DFT results

Formula; Space group; Method; Result
Nb3MoBS4; I4/mcm; DFT-r2SCAN; volume of the conventional unit cell (Z = 8) 2100 Å³
Mg6HfO8; Fm-3m; DFT-r2SCAN; "unit cell volume 627.6 Å³; number of formula units Z 4"
Cu₂In₂SeS₃; C2, no. 5; DFT-r2SCAN; "unit cell volume (16 atoms) 351.5 Å³; volume per atom 21.97 Å³"
zirconium iron tin carbide (Zr₃Fe₆Sn₂C); P-3m1, no. 164; DFT-PBEsol; cell volume V (12 atoms) 162.3 Å³
Mg6AgGa2; P-62m; DFT-r2SCAN; unit-cell volume (Z = 1) 176.2 Å³
Sb2STe2; Cm; rev-vdW-DF2; unit cell volume (Z = 4) 590.4 Å³
Ni6GaAl5; Cmmm; MACE-MPA-0 (machine-learned potential); "cell volume V 289.5 Å³; number of atoms in the cell 24"
cesium scandium telluride (CsScTe₂); P6₃/mmc, no. 194; DFT (LDA); "cell volume 264.3 Å³; number of atoms in the cell 8"
In-Cd-Bi compound In₃CdBi; P2₁/m, no. 11; DFT-HSE06; "unit cell volume (Z = 2) 272.2 Å³; volume per atom 27.22 Å³"
Mg-Hg compound Mg₂Hg; P-62m, no. 189; DFT-r2SCAN; "unit-cell volume 189.5 Å³; number of formula units Z 3"
LaCN2F; P21/m; PET-MAD-S 1.6 (machine-learned potential); "volume of the conventional unit cell 135.3 Å³; number of atoms in the cell 10; volume per atom 13.53 Å³"
platinum tin oxide (PtSnO₂); R-3m, no. 166; DFT-PBEsol; "unit cell volume (hexagonal axes) 174.2 Å³; number of formula units Z 3; volume per atom 14.51 Å³"
CrGaF6; R-3; DFT-PBEsol; "cell volume V (hexagonal axes) 281.4 Å³; number of formula units Z 3"
zirconium tantalum carbide (ZrTaC₂); R-3m, no. 166; DFT-PBEsol; "conventional cell volume (hexagonal axes) 140.9 Å³; number of atoms in the cell 12"
LiCuMn2O6; Cm; r²SCAN+U; unit cell volume (Z = 2) 241.0 Å³
Ni₃Si (trinickel silicide); Fm-3m, no. 225; r²SCAN+rVV10; "volume of the conventional unit cell 166.7 Å³; number of formula units Z 4"